{"compound": "PrMnCoSi2", "space_group": "I-4m2", "method": "r2SCAN", "remark": "4f moments left out", "net spin moment [μB per atom]": 0.00}
{"compound": "cubic BaSnO3", "space_group": "Pm-3m", "system": "at 600 K", "method": "r2SCAN", "percentage ratio of third-order to harmonic forces under classical thermal sampling": 20, "4ph percentage of the scattering rate of heat-carrying modes": 20, "Wigner coherence term as a percentage of total κL": 10}
{"compound": "WNbTaHfSi2", "space_group": "Ama2, No. 40", "method": "PET-MAD-S 1.6 (machine-learned potential)", "E_form [eV atom⁻¹]": -0.53}
{"compound": "ZrNiAg", "space_group": "P4/nmm", "method": "r2SCAN", "abs(CQ) for Ni [MHz]": 4.24, "highest nuclear quadrupole resonance frequency of nickel [MHz]": 2.12, "silver electric field gradient (Vzz) [×10²¹ V/m²]": -5.02, "Ag quadrupolar asymmetry parameter ηQ": 0.00}
{"compound": "PbBiO5P", "space_group": "P-1, No. 2", "system": "temperature: 300 K", "method": "r2SCAN", "percentage ratio of third-order to harmonic forces under classical thermal sampling": 14, "4ph percentage of the scattering rate of heat-carrying modes": 18, "Wigner coherence term as a percentage of total κL": 24}
{"compound": "YLu3", "space_group": "P6_3/mmc, No. 194", "method": "r2SCAN", "ρ [g/cm³]": 8.38, "formation energy ΔEcp relative to the most competing phases [meV atom⁻¹]": 8, "cohesive energy Ec [eV atom⁻¹]": 4.27, "DOS(EF) [per eV per atom]": 0.83}
{"compound": "CuMgAs", "space_group": "P4/nmm, No. 129", "method": "r2SCAN", "centroid of the phonon DOS [cm^-1]": 156, "ΘD from the first moment of the phonon DOS [K]": 298, "largest phonon band gap [cm^-1]": 12, "vibrational zero-point energy [meV atom⁻¹]": 28.9, "specific heat at constant volume at 298 K [kJ/(kg K)]": 0.436}
{"compound": "MoTiLiO4", "space_group": "Cmcm, No. 63", "method": "r²SCAN+U", "electron effective mass for density of states calculations [m0]": 5.6, "Nc at 300 K [cm⁻³]": 3.3e+20, "spacing of the two lowest conduction bands in the spin channel of the CBM [eV]": 0.00, "effective hole mass [m0]": 4.6, "DOS effective mass m*_DOS (holes) [m0]": 6.7, "Nv at 300 K [cm⁻³]": 4.4e+20}
{"compound": "double perovskite IrMgSm2O6", "method": "r²SCAN shifted to the HSE06 gap", "RI (long-wavelength limit)": 2.43, "ε_inf": 5.91, "index of refraction at 589 nm": 1.25, "double refraction at long wavelengths": 0.226, "birefringence Δn at 589 nm": 0.417, "threshold energy for direct absorption of 1 per micrometer [eV]": 1.52}
{"compound": "EuGa2Se4", "space_group": "Fddd", "method": "PBE+D3", "net spin moment [μB per atom]": 0.00}
{"compound": "Ga3La2Ca", "space_group": "P4/mmm, No. 123", "system": "-1.2% strain applied along the [001] axis", "method": "LDA", "average DOS within approximately ±0.2 eV of the Fermi level [states/eV per atom]": 0.781}
{"compound": "LuScAsTe", "space_group": "R3m", "method": "OFR2", "E_form [eV atom⁻¹]": -1.43}